First-principles data

- monoclinic NaLaSiS4 (space group No. 4): r2SCAN average QTAIM charge of Na 0.89 e, average QTAIM charge of La 1.96 e, average QTAIM charge of Si 2.70 e, average QTAIM charge of S -1.39 e
- LaCo2B2 (space group I4/mmm), neutral La vacancy, 25-atom cell: r2SCAN mean radial displacement of the defect's first coordination shell (positive outward) -0.016 angstrom, maximum change in position of a host atom 0.245 angstrom
- chalcopyrite silver aluminum sulfide (space group No. 122), +2.4% biaxial strain in the (110) plane: PET-OMat-S (machine-learned potential) (remark: without LO-TO splitting) highest phonon wavenumber at q = 0 (without LO–TO splitting) 405 cm-1
- tetragonal Fr3LaBr6 (space group No. 84): r2SCAN+rVV10 theoretical VBM–CBM gap 4.6 eV
- RbTbTe4 (space group P4/nbm): r2SCAN+rVV10 first-neighbor distance r(Te–Te) 2.80 angstrom, minimum Tb–Te interatomic distance 3.20 angstrom, minimum Rb–Te interatomic distance 3.74 angstrom
- monoclinic SnPt3Te8 (space group No. 10), -3% biaxial strain in the (010) plane: r2SCAN d_max from Sn to its first coordination shell 2.938 angstrom, perpendicular strain ε⊥ along the (010) normal 1.582 %
- rhombohedral Na3Pa3UN8 (space group No. 166): r2SCAN hole effective mass in the ab plane 1.0 m₀, hole effective mass along c 8.5 m₀
- tetragonal FePdAl2 (space group No. 123): r2SCAN + spin-orbit coupling orbital contribution to the Pd magnetic moment with spins oriented along the c axis 0.001 μ_B, μ_orb of Pd (spins ∥ a) 0.007 μ_B
- orthorhombic Ca2Zn3Si (space group No. 69): r2SCAN Drude plasma frequency 3.39 eV, root mean square (RMS) electron velocity on the Fermi surface 4.19 ×10⁵ m/s, ρλ 20.0 ×10⁻¹⁶ Ω m², min. plasma freq. 3.21 eV, maximum Drude plasma frequency 3.52 eV, ρ0λ along the best axis 18.1 ×10⁻¹⁶ Ω m²
- trigonal BiSeAt (space group No. 156): r2SCAN+rVV10 exfoliation energy 17.1 meV Å⁻², exfoliation energy 89 meV atom⁻¹, vacuum level shift ΔE_vac across the layer 0.47 eV
- orthorhombic YSc6GaN8 (space group No. 25), As_N defect (site 4 of 8), 1 in 16: HSE06 a-axis lattice constant 4.588 angstrom, b 4.604 angstrom, lattice constant c 9.212 angstrom, average of the 6 shortest interatomic distances from the doping site 2.461 angstrom, relative change in volume per atom 5.104 %
- Al2Zr2O7/1L-WS2 stack: r2SCAN with hybrid band edges (remark: a learned potential made the glass; this method failed its lab check) Ec(Al2Zr2O7) - Ec(WS2) 1.801 eV, Ev(WS2) - Ev(Al2Zr2O7) 2.442 eV